First-principles data

formula	symmetry	method	result
Zn$_3$Rh$_4$As	P4/mmm	r2SCAN	unit cell volume (Z = 1) 107.4 Å³; volume per atom 13.42 Å³
Ga$_2$HgZrLu	Cmmm	r2SCAN	cell volume (20 atoms) 400.0 Å³